Crystal & Space group & System & Functional & Remark & Result \\
\hline
Ru2Si & Pnma & dilute Co solute & DFT-r2SCAN & it replaces Ru & solution energy at the solubility limit 0.36 eV; volume difference relative to the pure host -2.9 Å³ per solute atom; impurity magnetic moment 0.8 Bohr magnetons \\
Pd4 S1 & P$\bar{4}$2$_1$c & dilute lanthanum at the palladium position & DFT-r2SCAN & - & solution energy at the solubility limit 2.01 eV; volume difference relative to the pure host 17.5 Å³ per solute atom \\
ZrPtSi & Pnma & dilute As solute & DFT-r2SCAN & it replaces Si & solution energy at the solubility limit 0.35 eV; volume difference relative to the pure host 2.7 Å³ per solute atom \\
Nb3 Si2 & P4/mbm & dilute solid solution of gallium & DFT-r2SCAN & it replaces Si & solution energy at the solubility limit 0.28 eV; volume difference relative to the pure host 2.2 Å³ per solute atom \\
B4 Nb3 & Immm & dilute solid solution of copper & DFT-r2SCAN & it replaces B & solution energy at the solubility limit 1.33 eV; volume difference relative to the pure host 7.5 Å³ per solute atom \\
Co2 Si1 & Pnma & dilute solid solution of germanium & DFT-r2SCAN & it replaces Si & solution energy at the solubility limit 0.32 eV; volume difference relative to the pure host 2.7 Å³ per solute atom \\
hexagonal YSi$_2$ & - & dilute solid solution of tantalum & DFT-r2SCAN & it replaces Si & solution energy at the solubility limit 2.38 eV; volume difference relative to the pure host 11.8 Å³ per solute atom; strongest solute–vacancy binding energy among neighboring sites -0.04 eV \\
Co1 Ga1 Zr1 & P$\bar{6}$2m & dilute solid solution of aluminum & DFT-r2SCAN & it replaces Ga & solution energy at the solubility limit 0.36 eV; volume difference relative to the pure host 0.8 Å³ per solute atom \\